formula & space group & theory & result \\
\hline
Lu$_{2}$Mn$_{2}$O$_{7}$ & Fd$\bar{3}$m & r2SCAN+U & unit cell volume 944.2 Å³; number of formula units Z 8 \\
Ru$_{6}$PdPt$_{6}$Au$_{8}$ & C2/m & r2SCAN & unit cell volume 654.4 Å³; number of formula units Z 2 \\
RbTbTe2 & R-3m & r2SCAN+rVV10 & cell volume (hexagonal axes, 12 atoms) 442.4 Å³ \\
U6Co9B4 & P6/mmm & r2SCAN & unit cell volume (Z = 1) 242.1 Å³; volume per atom 12.74 Å³ \\
W$_{2}$ReAlSi$_{5}$ & I4mm & r2SCAN & unit-cell volume (Z = 2) 242.1 Å³ \\
Zn$_{2}$Be$_{3}$O$_{5}$ & Cmc2$_{1}$ & r2SCAN+rVV10 & conventional cell volume 339.6 Å³; number of atoms in the cell 40; volume per atom 8.490 Å³ \\
Hf$_{3}$Al$_{2}$ & P4$_{2}$/mnm & r2SCAN & unit cell volume 391.6 Å³; number of formula units Z 4 \\
Cs2KSc3Te6 & C2/m & PBEsol & unit cell volume 806.7 Å³; number of atoms in the cell 24 \\
Zn$_{2}$HfSnO$_{6}$ & R3 & r2SCAN & volume of the unit cell (hexagonal axes) 344.2 Å³; number of formula units Z 3 \\
Sn$_{6}$SiO$_{8}$ & P6$_{3}$mc & r2SCAN & cell volume (30 atoms) 549.9 Å³ \\
In$_{2}$GaAsSb$_{2}$ & P3m1 & r2SCAN+D3(BJ) & unit cell volume (6 atoms) 181.5 Å³; volume per atom 30.25 Å³ \\
Li$_{4}$NI & P4/nmm & optB88-vdW & unit-cell volume 262.1 Å³; number of atoms in the cell 12; volume per atom 21.84 Å³ \\
Fe$_{7}$Al & Fm$\bar{3}$m & r2SCAN & unit cell volume (Z = 4) 389.8 Å³ \\
GdSeI & Pmmn & r2SCAN+rVV10 & unit cell volume (Z = 2) 215.6 Å³; volume per atom 35.94 Å³ \\
Hf$_{9}$Co$_{11}$ & I4/m & r2SCAN & volume of the conventional unit cell (Z = 2) 588.5 Å³; volume per atom 14.71 Å³ \\
NbW$_{4}$Mo$_{2}$ & Fmm2 & PET-OMAD-S (machine-learned potential) & volume of the unit cell 443.2 Å³; number of formula units Z 4 \\
AgGaAt$_{4}$ & I$\bar{4}$ & r2SCAN+rVV10 & unit cell volume (Z = 2) 494.2 Å³ \\
In$_{3}$NAs$_{2}$ & P3m1 & PET-OMat-S (machine-learned potential) & unit cell volume 297.8 Å³; number of atoms in the cell 12 \\
C$_{13}$H$_{12}$N$_{4}$O$_{2}$ & P2$_{1}$/m & r2SCAN+rVV10 & volume of the conventional unit cell 580.9 Å³; number of formula units Z 2; volume per atom 9.370 Å³ \\
YPt$_{2}$Sn & Fm$\bar{3}$m & PET-OMAD-S (machine-learned potential) & unit-cell volume (16 atoms) 304.3 Å³; volume per atom 19.02 Å³ \\
GeNBr & Cm & r2SCAN+rVV10 & volume of the unit cell (30 atoms) 664.8 Å³ \\
Zr6AlN & R-3 & HSE06 & conventional cell volume (hexagonal axes, 24 atoms) 479.0 Å³; volume per atom 19.96 Å³ \\
HfNbMo2C4 & Cmmm & PET-MAD-S 1.6 (machine-learned potential) & unit-cell volume (Z = 2) 175.9 Å³ \\
MgZrIrMn & F$\bar{4}$3m & PBEsol & volume of the conventional unit cell (Z = 4) 260.0 Å³ \\